Computed values

Formula & Symmetry & System & Functional & Remark & Result \\
\hline
cesium manganese phosphide (CsMnP) & P4/nmm & - & r2SCAN+rVV10 shifted to the HSE06 gap & - & long-wavelength refractive index 2.78; clamped-ion dielectric permittivity ε(∞) 7.72; refractive index at a wavelength of 589 nm 3.29; Δn (long-wavelength limit) 0.234; birefringence at 589 nm 0.269; direct optical absorption onset E_onset at 1 μm⁻¹ 1.60 eV \\
rubidium lead lanthanum chloride (RbPb2LaCl8) & Pmmm & - & r2SCAN+rVV10 & - & principal EFG component Vzz at the La site 3.98 ×10²¹ V/m²; EFG asymmetry (La) 0.39; magnitude of e²qQ/h at the La site 19.8 MHz; highest pure quadrupole resonance frequency of lanthanum 4.19 MHz \\
orthorhombic dicobalt silicide & - & - & optB88-vdW & - & Co spin magnetic moment ms 0.39 μB \\
palladium scandium oxide (Pd2Sc2O7) & Fd-3m & n-type conduction & r2SCAN+SOC & - & (S²σ/τ)_max at T = 300 K 8.7 ×10¹⁰ W/(m K² s); (S²σ/τ)_max at T = 600 K 22 ×10¹⁰ W/(m K² s); (S²σ/τ)_max at T = 900 K 33 ×10¹⁰ W/(m K² s) \\
Co-In compound CoIn2 & I4/mcm & (101) facet, 10.5 Å film & DFT-LDA & doubtful & electronic DOS in a window of about ±0.2 eV centered on the Fermi energy 0.704 states/eV per atom \\
Ti-Fe-Ir compound Ti3FeIr2 & P4/mmm & (110) facet, 10.3 Å film & hybrid DFT (HSE06) & - & electronic DOS in a window of about ±0.2 eV centered on the Fermi energy 0.513 states/eV per atom \\
La-Zn-Ga compound La3Zn9Ga2 & Immm & - & DFT (r2SCAN) & - & mean atomic volume 19.6 Å³ per atom \\
C6H10N4O4 & P-1 & - & r2SCAN+rVV10 & - & Bader volume averaged over C sites 6.2 Å³; Bader volume averaged over H sites 5.1 Å³; Bader volume averaged over O sites 17.9 Å³; Bader volume averaged over N sites 12.8 Å³ \\
InGaSb2 (100) [zincblende (110)]/InSb (110) interface & - & - & r2SCAN+rVV10 with HSE06 band edges & not checked against measurements & VBO (InGaSb2 relative to InSb) 0.05 eV; CBO (InGaSb2 relative to InSb) 0.08 eV \\
Sr2Ru2P2N & C2/m & - & DFT (r2SCAN) & - & CIELAB lightness L* 73; CIELAB a* (+ red, − green) 0.00; color parameter b* 4; chroma C* 4 \\
film of Pd (001) on Al-terminated LiAlO2 (101) (γ-LiAlO2 structure) & - & - & r2SCAN+rVV10 & - & interface spacing 1.79 Å \\
Cs3Ge9(NH3)2 & P2_1/c & - & DFT (r2SCAN) & - & NN N–H separation 1.02 Å; shortest Ge–Ge bond length 2.47 Å; NN Cs–N separation 3.26 Å; NN Cs–Ge separation 3.70 Å \\